DFT results

Calculations on Cs2LiGaBr6 [P4/mmm] with SevenNet-l3i5 (machine-learned potential) yield a unit-cell volume (Z = 1) of 339.4 Å³ and a volume per atom of 33.94 Å³.